{"formula": "BST 50/50", "sg": "I4mm", "case": "Sr_i", "xc": "a hydrogen-like model (on r²SCAN's band mass)", "remark": "a hydrogen-like estimate", "defect's donor level by HSE06, below the conduction-band bottom [eV]": 0.00, "defect's deepest level by HSE06, from the nearer band edge [eV]": 0.00}